DFT results

Calculations on cubic TiCoSb(110) deposited on cubic BaSnO3(110), coincidence cell 3 with r2SCAN+rVV10 yield a work per unit area to separate the interface into two free surfaces of 2.50 J/m², a d_min (film–substrate) of 1.79 Å and a potential step due to the interface dipole of 0.0642 eV.
With DFT-r2SCAN, we obtain for Cr2CoB2 (P4/mbm) an interband contribution to ε_2 at 3 eV of 18 and an interband contribution to ε_2 at 5 eV of 10.
With r2SCAN+rVV10, we obtain for monoclinic Rb2PaSnTe4 (No. 10) a minimum Pa–Te interatomic distance of 3.06 Å, a minimum Sn–Te interatomic distance of 3.18 Å and a minimum Rb–Te interatomic distance of 3.59 Å.
With r2SCAN+rVV10, we obtain for triclinic Ag4P3 (No. 2) an enthalpy of formation of 0.01 eV atom⁻¹.